Calculations on Sr_Ag in CaAgScS3 [#11] with r2SCAN with HSE06 band edges yield a transition level above valence band (+1/0) of 1.54 eV and a transition level below conduction band (+1/0) of 0.02 eV. With HSE12, we obtain for Mn2FeSi3 [#65] a density of states within about 0.4 eV of the Fermi level of 0.252 states/eV per atom, a spin polarisation near the Fermi level of -5.57 % and a largest spin moment on one atom of 3.062 μB. Calculations on Sr3CaRh [#46] with r²SCAN yield a width of hyperbolic range of 0.00 eV and a mean interband ε2 from 800 to 2500 nm of 31. With SOGGA11, we obtain for ordered CdSn0.5Si0.5P2 [#82] a calculated smallest direct gap of 1.192 eV. With HSEsol, we obtain for Y2Au2Si3 [#11] a density of states within about 0.4 eV of the Fermi level of 0.229 states/eV per atom. Calculations on SrCaGe4 [F-43m] with r²SCAN yield an energy above hull of 197 meV/atom, a cohesive energy of 3.60 eV/atom and a density of 4.98 g/cm³. With r2SCAN+rVV10 shifted to the HSE06 gap, we obtain for Tl4ScCl7 [#12] a refractive index at long wavelengths of 2.00, an electronic permittivity of 4.00, a refractive index at 589 nm of 2.07, a birefringence at long wavelengths of 0.080, a birefringence at 589 nm of 0.096 and a Abbe number of 21. Calculations on Ba3TaN3 [#63] with GGA-PBEsol yield a hole mass (harmonic mean over directions) of 0.583 m_e. Calculations on ordered CdGeAs1.5P0.5 [#5] with RPBE yield an adsorption energy of C by RPBE of 3.46 eV. With r2SCAN+rVV10 with HSE06 band edges, we obtain for ZnSe(110)/LaOS(111) a valence offset (film less substrate) of -1.74 eV and a conduction offset (film less substrate) of -1.91 eV. With HSE06 + spin-orbit coupling, we obtain for holes in BiAsSe3 [#11] a Seebeck coefficient at 600 K (doping 1e+18 per cm³) of 146 μV/K, a Seebeck coefficient at 600 K (doping 1e+19 per cm³) of 302 μV/K, a Seebeck coefficient at 600 K (doping 1e+20 per cm³) of 157 μV/K and a Seebeck coefficient at 600 K (doping 1e+21 per cm³) of 65 μV/K. Calculations on the V3Tc4Mn (310) surface [#229] with r2SCAN+rVV10 yield a surface energy of 3.50 J/m².